Computed values

| Crystal | Symmetry | Theory | Electron-phonon coupling constant |
|---|---|---|---|
| rock-salt InAs | Fm-3m | linear response in r2SCAN | 1.12 |